First-principles data

[r2SCAN+rVV10] KYCd₂S₄ (No. 160): unit cell volume (hexagonal axes) = 607.7 Å³, number of atoms in the cell = 24
[PBEsol] TiCoPd₂ (No. 99): cell volume V (12 atoms) = 160.6 Å³
[r2SCAN] RhPt₂Cu₄Ni (No. 139): conventional cell volume (Z = 2) = 203.7 Å³, volume per atom = 12.73 Å³
[SevenNet-l3i5 (machine-learned potential)] Ru₂GeSi (No. 4): unit cell volume (8 atoms) = 112.5 Å³, volume per atom = 14.06 Å³
[PBEsol] Sr₂PdS₃ (No. 71): volume of the unit cell = 277.9 Å³, number of formula units Z = 2, volume per atom = 23.16 Å³
[MACE-MPA-0 (machine-learned potential)] TiWAl6 (C2/m): volume of the unit cell = 238.3 Å³, number of formula units Z = 2, volume per atom = 14.89 Å³
[rSCAN] K₂SrCdBi₂ (No. 115): cell volume = 233.9 Å³, number of formula units Z = 1, volume per atom = 38.98 Å³
[r2SCAN+D3(BJ)] NbMoSe₃Te (No. 156): cell volume = 134.4 Å³, number of atoms in the cell = 6, volume per atom = 22.39 Å³